First-principles data

When Ba2NbSnO6 in No. 123 is calculated with DFT-r2SCAN, the unit cell volume is 142.3 Å³ and the number of atoms in the cell is 10.
We ran DFT-PBE on NiAs-type VP in P63/mmc and found that its conventional cell volume (Z = 2) is 53.40 Å³.
We ran DFT (LDA) on Cu2CdSiSTe3 in No. 8 and found that its cell volume V (Z = 2) is 388.5 Å³.
When HfReSi in P-62m is calculated with DFT-PBEsol, the unit cell volume (9 atoms) is 139.1 Å³.
When CdHgSe2 in No. 115 is calculated with CHGNet 0.3.0 (machine-learned potential), the volume of the conventional unit cell is 121.3 Å³ and the number of formula units Z is 1.
We ran DFT-r2SCAN on ScRh4Zn3 in No. 166 and found that its unit cell volume (hexagonal axes) is 336.0 Å³ and its number of atoms in the cell is 24.
We ran DFT-PBE on zinc-blende CdS in F-43m and found that its conventional cell volume (Z = 4) is 209.6 Å³.
When InGaSb2 in Pmc21 is calculated with SevenNet-l3i5+D3(BJ) (machine-learned potential), the unit cell volume is 252.2 Å³ and the number of formula units Z is 2.
We ran DFT-PBEsol on PdNiGeSi in No. 25 and found that its unit cell volume (Z = 1) is 53.66 Å³.
When Mn3Co2Te6 in No. 148 is calculated with DFT-r2SCAN (remark: doubtful), the unit-cell volume (hexagonal axes, Z = 3) is 757.4 Å³.
When In4Sn5 in No. 12 is calculated with PET-MAD-S 1.6 (machine-learned potential) (remark: doubtful: it relaxed to a cell whose proportions differ from the given one's by over 8%), the volume of the conventional unit cell is 481.1 Å³ and the number of atoms in the cell is 18.
We ran DFT-PBEsol on Na2YScSe4 in No. 10 and found that its unit cell volume is 189.7 Å³ and its number of atoms in the cell is 8.